[r2SCAN+rVV10] Sr3Ga2 in C2/c, No. 15: unit cell volume (Z = 4) = 639.8 Å³
[r²SCAN] Si7Ge5 in Cm, No. 8: cell volume V (Z = 2) = 402.4 Å³
[SevenNet-l3i5 (machine-learned potential)] Al2PBi in R-3m, No. 166: unit cell volume (hexagonal axes) = 256.8 Å³, number of formula units Z = 3
[r²SCAN] barium tungsten oxide in Cmcm, No. 63: volume of the unit cell (Z = 4) = 341.3 Å³, volume per atom = 14.22 Å³
[r²SCAN] Sc6Pb5 in Ibam, No. 72: volume of the unit cell (44 atoms) = 1081 Å³
[PBE] BiIn2GaSe6 in R3, No. 146: cell volume (hexagonal axes, Z = 3) = 806.4 Å³
[GAM] TiNiB in P-3m1, No. 164: unit cell volume = 66.60 Å³, number of atoms in the cell = 6
[HSE06] VPbO2 in R-3m: volume of the unit cell (hexagonal axes, Z = 3) = 173.0 Å³